{"compound": "hexagonal Pr₂Ni₁₂Si₇", "space_group": "P-6", "method": "r2SCAN meta-GGA", "remark": "4f moments left out", "total magnetic moment [μB per formula unit]": 0.00}
{"compound": "A15 Nb3Pb", "space_group": "Pm-3n", "method": "LAK", "total magnetic moment [μB per formula unit]": 0.4}
{"compound": "Ag3SbSe4", "space_group": "Pmn21", "method": "r2SCAN+rVV10", "total magnetic moment [μB per formula unit]": 0.00}
{"compound": "rhombohedral Rb₁₅Ag₈Tb₈CuCl₄₈", "space_group": "R3", "method": "DFT (PBEsol)", "remark": "4f moments left out", "total magnetic moment [μB per formula unit]": 0.00}
{"compound": "monoclinic C2S", "space_group": "Pc", "method": "r2SCAN meta-GGA", "total magnetic moment [μB per formula unit]": 0.00}
{"compound": "orthorhombic ScZr₂N", "space_group": "Cmmm", "method": "r2SCAN meta-GGA", "total magnetic moment [μB per formula unit]": 0.00}
{"compound": "ZrTa2Co3B5", "space_group": "P63/mmc", "method": "DFT (PBE)", "total magnetic moment [μB per formula unit]": 0.00}
{"compound": "trigonal FePtNi", "space_group": "P3m1", "method": "DFT-LDA", "remark": "another spin order may be lower", "total magnetic moment [μB per formula unit]": 3.71}
{"compound": "monoclinic MgPt₃O₄", "space_group": "C2/m", "method": "r2SCAN meta-GGA", "remark": "the magnetic order is undecided", "total magnetic moment [μB per formula unit]": 0.00}
{"compound": "BaLaNb2O3N3", "space_group": "Pmc21", "method": "HSE06 hybrid DFT", "total magnetic moment [μB per formula unit]": 0.00}
{"compound": "α-Sr3(PO4)2", "space_group": "R-3m", "method": "r2SCAN meta-GGA", "total magnetic moment [μB per formula unit]": 0.00}
{"compound": "rhombohedral Sr₃MgAs₆O₁₈I₂", "space_group": "R3", "method": "r2SCAN+rVV10", "total magnetic moment [μB per formula unit]": 0.00}
{"compound": "monoclinic Y₃SbTe₂", "space_group": "C2/m", "method": "r2SCAN+rVV10", "total magnetic moment [μB per formula unit]": 0.00}
{"compound": "monoclinic Hf₄Te₃Se₅", "space_group": "Pm", "method": "r2SCAN meta-GGA", "total magnetic moment [μB per formula unit]": 0.00}
{"compound": "rhombohedral Mn₂NiNbO₆", "space_group": "R3", "method": "DFT (PBEsol)", "remark": "not the ground state", "total magnetic moment [μB per formula unit]": 8.99}
{"compound": "C6H3O2NCl2", "space_group": "P21/m", "method": "r2SCAN+D4", "total magnetic moment [μB per formula unit]": 0.00}
{"compound": "tetragonal Al₂GeTe", "space_group": "I-42d", "method": "r2SCANh", "total magnetic moment [μB per formula unit]": 0.00}
{"compound": "cubic Sr₂TiFeO₆", "space_group": "Fm-3m", "method": "SCAN", "remark": "doubtful: the run may have ended in a false, metastable or unconverged electronic or spin state; other calculations of this phase find no net moment", "total magnetic moment [μB per formula unit]": 2.0}
{"compound": "cubic AgSn₄As₃", "space_group": "P-43m", "method": "r2SCAN+rVV10", "total magnetic moment [μB per formula unit]": 0.00}
{"compound": "rhombohedral LuAgSe₂", "space_group": "R-3m", "method": "r2SCAN meta-GGA", "total magnetic moment [μB per formula unit]": 0.00}
{"compound": "tetragonal CaPbSe₂", "space_group": "P4/mmm", "method": "r2SCAN+rVV10", "total magnetic moment [μB per formula unit]": 0.00}
{"compound": "tetragonal LaYOs₄Si₄", "space_group": "P4/nmm", "method": "r2SCAN meta-GGA", "total magnetic moment [μB per formula unit]": 0.00}
{"compound": "Ti2TcIr", "space_group": "Fm-3m", "method": "DFT (PBEsol)", "total magnetic moment [μB per formula unit]": 0.00}
{"compound": "trigonal Mg₂CdSe₃", "space_group": "P-3m1", "method": "r2SCAN meta-GGA", "total magnetic moment [μB per formula unit]": 0.00}